First-principles data

When Ag5ScSe4 [C2/m] is calculated with r2SCAN, the nearest neighbours (Ag–Se) is 2.60 Å and the nearest neighbours (Sc–Se) is 2.72 Å. We ran HSE06 on the CuNbO3(110) surface [C2/m] (O-terminated, with O and Cu beneath, from the bulk band edges) and found that its surface ionization energy is 6.59 eV. We ran r2SCAN on Mg5Rh2AgBi2 [P4/mbm] and found that its states at the Fermi level per eV per atom of its element (Rh 4d) is 0.39, its states at the Fermi level per eV per atom of its element (Ag 4d) is 0.023, its states at the Fermi level per eV per atom of its element (Bi 6s) is 0.031 and its states at the Fermi level per eV per atom of its element (Bi 6p) is 0.48. We ran r2SCAN on ScVCo2Sb2 [Pmn21] and found that its energy above hull is 0.0 meV/atom, its cohesive energy is 4.39 eV/atom, its density is 7.40 g/cm³ and its formation energy with spin-orbit coupling is -0.518 eV/atom. When Ga3SiCN3 [Pm] is calculated with r2SCAN, the calculated band gap is 3.04 eV. We ran r²SCAN+U on Ce(HSO4)3 [P6_3] and found that its energy above hull is 0.0 meV/atom and its density is 3.15 g/cm³. When Pt2PdGa [Fmmm] is calculated with r2SCAN, the states at the Fermi level is 0.57 per eV per atom. When Cd on Hg's site in HgCd2O3 [R-3m] (in equilibrium with the phases into which the crystal would decompose) is calculated with r²SCAN with HSE06 band edges, the formation energy with Fermi level in mid gap is 1.06 eV. When CuPuCl6 [C2/m] is calculated with r²SCAN+rVV10 shifted to the HSE06 gap, the refractive index at 589 nm (along b) is 1.95, the refractive index at 589 nm (at 53° from c) is 2.08 and the refractive index at 589 nm (at 33° from a) is 2.20. When La4YSi2B8 [P4/mbm] is calculated with r2SCAN, the volume is 16.2 Å³/atom. When ScFeAl2 [P4/mmm] is calculated with PBEsol (remark: doubtful: it relaxed to a cell whose proportions differ from the given one's by over 8%), the volume is 14.9 Å³/atom. We ran r²SCAN+rVV10 on cubic RbI(100) deposited on tetragonal HfO2(100), lattice match 2 and found that its work of separation is 0.654 J/m², its shortest distance across is 2.88 Å and its interface dipole is -0.373 eV. When FrVN2 [Fd-3m] is calculated with r2SCAN, the nearest neighbours (V–N) is 1.81 Å and the nearest neighbours (Fr–N) is 3.47 Å. When Ba8AgBi5 [I-4] is calculated with r²SCAN+rVV10, the bulk modulus is 26 GPa. When Sr3YRhO6 [R-3c] is calculated with r2SCAN, the distance to the next valence band is 0.00 eV. We ran r2SCAN on Ba3ZnTiWO9 [P6_3mc] (remark: without LO-TO splitting) and found that its top optical phonon is 826 cm-1. We ran r²SCAN+rVV10 on VSe2 [P-6m2] and found that its electron mass (in the ab plane) is 0.86 m_e. We ran r2SCAN on TaNbN3 [Pmmn] and found that its net moment is 0.00 μB/atom. We ran r²SCAN+rVV10 on AlSiTe3 [P-31m] (at 300 K) and found that its frequency below which heat is carried in 100 nm grains (50%) is 56 cm-1 and its frequency below which heat is carried in 100 nm grains (90%) is 89 cm-1. We ran r²SCAN with spin–orbit coupling on Cd2SnGeP4 [I-4] (remark: The undoped crystal's own electrons and holes change the coefficient by 10 μV/K or more up to 10¹⁸ per cm³ at 900 K, and the second set's often at heavier doping and lower temperature too. Those values hang on the gap, and on giving electrons and holes the same relaxation time. r2SCAN usually makes a gap too narrow. HSE06 gives these bands a gap of 1.44 eV) and found that its undoped conductivity over relaxation time (600 K) is 0.00018 ×10¹⁸ per Ω m s and its undoped conductivity over relaxation time (900 K) is 0.0095 ×10¹⁸ per Ω m s. When Li4RhO4 [I4/m] is calculated with BEEF-vdW, the net moment is 0.33 μB/atom. We ran r2SCAN on MgCoRhAl [F-43m] and found that its energy of formation is -0.50 eV/atom. We ran r²SCAN+rVV10 with HSE06 band edges on Si_As in InAsS4 [I-4] and found that its unpaired electrons (charge +1) is 0.00, its unpaired electrons (charge 0) is 1 and its unpaired electrons (charge -1) is 0.00. When LaCu2Sn2 [P2_1/m] is calculated with r2SCAN, the interband ε2 (3 eV) is 14 and the interband ε2 (5 eV) is 8.3. We ran PBE0 on YB6 [Pm-3m] and found that its energy of formation is -0.42 eV/atom. When F_O in Cs2I4O11 [P2_1/c] (site 4e at 0.4 0.03 0.61, in equilibrium with the phases into which the crystal would decompose) is calculated with r²SCAN with HSE06 band edges (remark: further charges may be stable), the formation energy with Fermi level at valence band top (charge +1) is -1.48 eV. We ran r²SCAN+rVV10 on C14H8S2 [P2_1/c] and found that its shear modulus is 5.2 GPa, its Young's modulus is 13.8 GPa, its Poisson ratio is 0.31, its density is 1.55 g/cm³, its hydrostatic bulk modulus is 11.8 GPa and its universal anisotropy index is 5.5. We ran HSE06 with spin–orbit coupling on AlAs1−xSbx (x = 0.125)/Ge, coherently strained to (110)-oriented GaAs (remark: this method failed a lab check: barrier for electrons) and found that its electron barrier from the first layer into the second is 0.064 eV. When La10Au3As8O10 [I4/m] is calculated with r2SCAN, the electrons per atom (filled shells, La 5d) is 1.3, the band centre from the Fermi level (filled shells, La 5d) is -4.27 eV, the electrons per atom (filled shells, La 4f) is 0.2, the band centre from the Fermi level (filled shells, La 4f) is -3.51 eV, the electrons per atom (filled shells, Au 5d) is 9.5 and the band centre from the Fermi level (filled shells, Au 5d) is -5.19 eV. We ran r²SCAN with HSE06 band edges on V_Se in AgZn2GaSe4 [Pm] (site 1a at 0.14 0 0.34, in the growth that favours it most) (remark: further charges may be stable) and found that its formation energy with Fermi level at valence band top (charge +2) is 1.59 eV and its formation energy with Fermi level at valence band top (charge 0) is 1.89 eV. We ran r2SCAN on AgTiTeO6 [C2/c] and found that its isochoric specific heat at 298 K is 0.439 J/(g K). When Si_Al in CdAlSbTe [R3m] (in the growth that favours it most) is calculated with r²SCAN+rVV10 with HSE06 band edges, the formation energy with Fermi level at valence band top (charge +1) is 0.17 eV, the formation energy with Fermi level at valence band top (charge 0) is 1.64 eV, the formation energy with Fermi level at valence band top (charge -1) is 3.15 eV and the formation energy with Fermi level at valence band top (charge -2) is 5.51 eV.